Simulation summary

* orthorhombic TaNiB<sub>2</sub> in Pnma: r2SCAN energy above hull 0.0 meV/atom, cohesive energy 6.92 eV/atom, states at Fermi level 0.21 per eV per atom, unenhanced Sommerfeld coefficient 1.92 mJ/(mol K²), density 11.46 g/cm³, formation energy with spin-orbit coupling -0.671 eV/atom; vs expt.: TaNiB2 (phase not stated): density 10.1 g/cm³
* tetragonal VNi<sub>7</sub>Sb<sub>2</sub>As<sub>2</sub> in I4/mmm: r2SCAN energy above hull 90 meV/atom, cohesive energy 4.20 eV/atom, states at Fermi level 0.58 per eV per atom, unenhanced Sommerfeld coefficient 16.3 mJ/(mol K²), density 7.84 g/cm³, formation energy with spin-orbit coupling -0.188 eV/atom
* triclinic Ca<sub>2</sub>V<sub>2</sub>O<sub>7</sub> in P-1: r2SCAN+rVV10, harmonic top of the phonon spectrum by r2SCAN 998 cm⁻¹, vibrational entropy at 298 K by r2SCAN 211 J/(mol K), most imaginary phonon (negative, or 0 if there is none) by r2SCAN 0 cm⁻¹, harmonic heat capacity per volume at 298 K by r2SCAN with dispersion forces 2.374 MJ/(m³·K); vs expt.: standard entropy 220.5 J/(mol K) (298 K)
* monoclinic Nb<sub>3</sub>O<sub>7</sub>F in Cm: r2SCAN vibrational entropy (50 K) 9 J/(mol K), vibrational entropy (100 K) 43 J/(mol K), vibrational entropy (200 K) 128 J/(mol K), vibrational entropy (298 K) 201 J/(mol K), vibrational entropy (600 K) 363 J/(mol K), vibrational entropy (1000 K) 496 J/(mol K)
* tetragonal Ba<sub>8</sub>Pd<sub>5</sub>Au in I-4: r2SCAN energy above hull 17 meV/atom, cohesive energy 3.42 eV/atom, states at Fermi level 0.66 per eV per atom, unenhanced Sommerfeld coefficient 21.8 mJ/(mol K²), density 6.33 g/cm³, formation energy with spin-orbit coupling -0.538 eV/atom
* Ca2CuF6 in Cmce: r2SCAN isochoric heat capacity (50 K) 29.7 J/(mol K), isochoric heat capacity (100 K) 90.9 J/(mol K), isochoric heat capacity (200 K) 164.7 J/(mol K), isochoric heat capacity (298 K) 193.5 J/(mol K), isochoric heat capacity (600 K) 216.0 J/(mol K), isochoric heat capacity (1000 K) 221.4 J/(mol K)
* tetragonal La<sub>2</sub>PtZn<sub>7</sub> in P-4m2: r2SCAN energy above hull 50 meV/atom, cohesive energy 2.86 eV/atom, states at Fermi level 0.61 per eV per atom, unenhanced Sommerfeld coefficient 14.4 mJ/(mol K²), density 8.00 g/cm³, formation energy with spin-orbit coupling -0.468 eV/atom
* tetragonal CoGaAl in P4<sub>2</sub>/mmc: PBEsol+DMFT electronic heat capacity coefficient γ 4.590 mJ/(mol K²)
* SmAuSb2 in P4/nmm: r2SCAN+rVV10 (remark: 4f levels left out) energy above hull 41 meV/atom, states at Fermi level 0.30 per eV per atom, unenhanced Sommerfeld coefficient 2.80 mJ/(mol K²), density 10.02 g/cm³, formation energy with spin-orbit coupling -0.788 eV/atom
* stannite-type Cu<sub>2</sub>ZnGeTe<sub>4</sub>: r2SCAN+rVV10 energy above hull 14 meV/atom, cohesive energy 3.21 eV/atom, states at Fermi level 0.04 per eV per atom, unenhanced Sommerfeld coefficient 0.64 mJ/(mol K²), density 6.01 g/cm³, formation energy with spin-orbit coupling -0.197 eV/atom; vs expt.: density 6.067 g/cm³ (stannite, 300 K, X-ray)
* orthorhombic TaRhAl in Imma: PBEsol+DMFT electronic heat capacity coefficient γ 7.467 mJ/(mol K²)
* hexagonal YCoP in P6<sub>3</sub>/mmc: r2SCAN energy above hull 165 meV/atom, cohesive energy 5.16 eV/atom, states at Fermi level 0.57 per eV per atom, unenhanced Sommerfeld coefficient 4.02 mJ/(mol K²), density 5.87 g/cm³